PET-OMat-S (machine-learned potential) predicts that Cs₂RbI₃Br₆ (space group C2/m) has a volume of the unit cell (Z = 2) of 1036 Å³.
SevenNet-0 (machine-learned potential) predicts that ordered Zr₀.₅Ti₀.₅Ge₀.₅Si₁.₅ (space group C2) has a unit cell volume (12 atoms) of 190.3 Å³.
DFT (r2SCAN) gives Fe₃Si (space group Pm-3n) (remark: doubtful) a cell volume (Z = 2) of 93.13 Å³.
r²SCAN+rVV10 predicts that Sr4CeTh3P8 (space group R-3m) has a volume of the unit cell (hexagonal axes) of 1307 Å³, a number of formula units Z of 3 and a volume per atom of 27.23 Å³.
DFT (r2SCAN) predicts that BiVSe₂ (space group C2) has a volume of the unit cell (Z = 4) of 394.7 Å³.
r²SCAN+rVV10 predicts that Na₂GeSe₃ (space group P2₁/c) has a unit cell volume (Z = 4) of 621.4 Å³.
BLYP predicts that TiPt₂ (space group I4/mmm) has a cell volume V of 100.8 Å³, a number of atoms in the cell of 6 and a volume per atom of 16.81 Å³.
DFT (PBEsol) predicts that Th₂Al (space group I4/mcm) has a volume of the conventional unit cell of 324.6 Å³ and a number of atoms in the cell of 12.
r²SCAN+rVV10 predicts that TiMn₂O₆ (space group P-31m) (remark: not the ground state) has a unit cell volume of 84.57 Å³ and a number of formula units Z of 1.
DFT (PBEsol) gives CaV₂Ga₄ (space group I4/mmm) a cell volume (14 atoms) of 222.7 Å³.
DFT (LDA) gives HfTi3Pd2 (space group P4mm) a unit cell volume of 95.33 Å³ and a number of formula units Z of 1.
hybrid DFT (HSE06) predicts that Pd₁₀CdIn (space group C2/m) has a unit-cell volume of 374.4 Å³ and a number of formula units Z of 2.
DFT (PBEsol) predicts that NbWCo₄ (space group F-43m) has a unit cell volume (24 atoms) of 285.6 Å³.
DFT (r2SCAN) gives Au₈In₂Al (space group Immm) a unit cell volume (Z = 2) of 408.8 Å³ and a volume per atom of 18.58 Å³.
hybrid DFT (HSE06) predicts that CaRhN (space group P42/mmc) has a cell volume V (6 atoms) of 97.66 Å³.
CHGNet 0.3.0 (machine-learned potential) predicts that cubic Si₃N₄ has a volume of the unit cell (Z = 8) of 471.3 Å³.
r²SCAN+U gives Ni7In2Si8O26 (space group P-1) a unit cell volume of 440.3 Å³, a number of atoms in the cell of 43 and a volume per atom of 10.24 Å³.
ωB97X gives CuAl3P2Se2 (space group P-4m2) a unit cell volume of 170.1 Å³ and a number of atoms in the cell of 8.
DFT (PBE) gives rock-salt TiN a unit cell volume (Z = 4) of 76.62 Å³.
PET-OMat-S (machine-learned potential) predicts that Cr4MoN5 (space group P-6m2) has a cell volume of 85.27 Å³ and a number of atoms in the cell of 10.
PET-OMat-S (machine-learned potential) gives ZrSi₆C₇ (space group I-4m2) a cell volume V of 315.7 Å³ and a number of atoms in the cell of 28.
DFT (PBEsol) gives MgRhSi2 (space group P21/m) a conventional cell volume (Z = 2) of 126.8 Å³ and a volume per atom of 15.85 Å³.
DFT (r2SCAN) predicts that ScPtAu₂ (space group I4/mmm) has a volume of the unit cell of 136.6 Å³ and a number of atoms in the cell of 8.
hybrid DFT (HSE06) gives CsRbCdSnTe₄ (space group I222) a cell volume (16 atoms) of 631.3 Å³.